Computed values

Na2Ta2P6O21 (space group P63/m, #176) by r²SCAN -> E_above_hull 0.0 meV per atom, cohesive energy of the solid 5.73 eV/atom, density ρ 3.41 g/cc, formation energy with SOC -2.564 eV/atom
BaLaIn4 (space group F-43m) by r²SCAN -> plasma energy 3.81 eV, rms Fermi velocity ⟨v_F²⟩^(1/2) 5.84 ×10⁵ m/s, electrical resistivity times electron MFP 20.8 ×10⁻¹⁶ Ω m²